Calculated properties

Calculations on orthorhombic ZrTiMn₂Ge₂ (Amm2) with r2SCAN+DMFT at 600 K with a fixed double counting, paramagnetic yield a paramagnet's gap by DMFT of 0.0 eV and an instantaneous local moment by DMFT of 2.59 μB.